Computed values

Crystal; Space group; Theory; Result
CsLuFeSe3; P21/m; r2SCAN+rVV10; "⟨V_Bader⟩(Cs) 37.1 Å3; ⟨V_Bader⟩(Lu) 14.4 Å3; ⟨V_Bader⟩(Fe) 13.4 Å3; ⟨V_Bader⟩(Se) 35.8 Å3"
Ba6RhP; R-3; r2SCAN; "⟨V_Bader⟩(Ba) 48.9 Å3; ⟨V_Bader⟩(Rh) 58.4 Å3; ⟨V_Bader⟩(P) 46.5 Å3"
C13H18N8; P-1; r2SCAN+rVV10; "⟨V_Bader⟩(C) 8.2 Å3; ⟨V_Bader⟩(H) 6.1 Å3; ⟨V_Bader⟩(N) 14.3 Å3"
Rb₅O₂I; Cmcm; r2SCAN+rVV10; "⟨V_Bader⟩(Rb) 30.2 Å3; ⟨V_Bader⟩(O) 23.1 Å3; ⟨V_Bader⟩(I) 58.1 Å3"
C₁₃H₁₂Cl₃N₃Zn; P-1; r2SCAN+rVV10; "⟨V_Bader⟩(N) 14.0 Å3; ⟨V_Bader⟩(H) 5.2 Å3; ⟨V_Bader⟩(Zn) 12.5 Å3; ⟨V_Bader⟩(C) 10.0 Å3; ⟨V_Bader⟩(Cl) 34.9 Å3"
YAs₃O₉; Cc; r2SCAN; "⟨V_Bader⟩(Y) 12.9 Å3; ⟨V_Bader⟩(As) 8.1 Å3; ⟨V_Bader⟩(O) 18.3 Å3"
CaIrAsO₆; P-31c; r2SCAN; "⟨V_Bader⟩(Ca) 12.3 Å3; ⟨V_Bader⟩(Ir) 11.6 Å3; ⟨V_Bader⟩(As) 6.0 Å3; ⟨V_Bader⟩(O) 13.4 Å3"
Heusler Co₂MnSi; Fm-3m; r2SCAN; "⟨V_Bader⟩(Co) 11.2 Å3; ⟨V_Bader⟩(Mn) 9.4 Å3; ⟨V_Bader⟩(Si) 11.6 Å3"
Ni₄Al₃Si; R3; r2SCAN; "⟨V_Bader⟩(Ni) 16.1 Å3; ⟨V_Bader⟩(Al) 5.5 Å3; ⟨V_Bader⟩(Si) 12.9 Å3"
LiCo2Cl6; C2/c; r2SCAN+U+rVV10; "⟨V_Bader⟩(Li) 3.6 Å3; ⟨V_Bader⟩(Co) 12.1 Å3; ⟨V_Bader⟩(Cl) 29.3 Å3"
Mg₂Rh₃In₂; R-3m; r2SCAN; "⟨V_Bader⟩(Mg) 6.6 Å3; ⟨V_Bader⟩(Rh) 24.4 Å3; ⟨V_Bader⟩(In) 18.3 Å3"
Hf₃Au₂Al; Fd-3m; r2SCAN; "⟨V_Bader⟩(Hf) 18.1 Å3; ⟨V_Bader⟩(Au) 26.1 Å3; ⟨V_Bader⟩(Al) 8.2 Å3"